First-principles data

ordered Sn0.5Ge0.5O2 (I41md) was studied in rigid-ion Morse (force field), where its SnO2–GeO2 mixing energy (P42/mnm endmembers as reference) equals 44.59 meV/atom.